Simulation summary

## Co2NiSn (P4/mmm, tetragonal)
r²SCAN results
remark: doubtful: it relaxed to a cell whose proportions differ from the given one's by over 8%
energy of formation: 0.1 eV per atom